First-principles data

- C8H16Cl2O2Pt (space group C2/c): r2SCAN+rVV10 E above hull 161 meV/atom, cohesive energy per atom 4.20 eV per atom, crystallographic density D<sub>x</sub> 2.35 g/cm3, DFT+SOC formation energy -0.282 eV per atom
- C<sub>26</sub>H<sub>34</sub>N<sub>4</sub>O<sub>10</sub> (space group No. 2): r2SCAN+rVV10 E above hull 130 meV/atom, cohesive energy per atom 4.82 eV per atom, crystallographic density D<sub>x</sub> 1.45 g/cm3
- AuBiRb<sub>2</sub> (space group No. 63): r2SCAN+rVV10 E above hull 0.0 meV/atom, cohesive energy per atom 2.49 eV per atom, crystallographic density D<sub>x</sub> 6.28 g/cm3, DFT+SOC formation energy -0.463 eV per atom
- NpO<sub>4</sub>P (space group No. 14): r2SCAN+U E above hull 0.0 meV/atom, crystallographic density D<sub>x</sub> 7.31 g/cm3
- Ag<sub>3</sub>Br<sub>2</sub>Cl<sub>6</sub>U (space group No. 12): r2SCAN+U E above hull 34 meV/atom, crystallographic density D<sub>x</sub> 4.49 g/cm3
- AsNb<sub>9</sub>O<sub>25</sub> (space group No. 5): r2SCAN E above hull 0.0 meV/atom, cohesive energy per atom 6.51 eV per atom, crystallographic density D<sub>x</sub> 4.59 g/cm3
- Cl<sub>6</sub>HRe (space group No. 2): r2SCAN+rVV10 E above hull 15 meV/atom, cohesive energy per atom 3.06 eV per atom, crystallographic density D<sub>x</sub> 3.71 g/cm3, DFT+SOC formation energy -0.782 eV per atom
- Fr<sub>3</sub>O<sub>4</sub>Tc (space group No. 31): r2SCAN+rVV10 E above hull 0.0 meV/atom, crystallographic density D<sub>x</sub> 6.28 g/cm3, DFT+SOC formation energy -1.675 eV per atom